Computed values

crystal, symmetry, functional, r2SCAN gap without the coupling [eV]
SnCdTl₂O₆, R3, r²SCAN, 0.26
C₁₀H₇F₂N₃O, P-1, r²SCAN, 3.44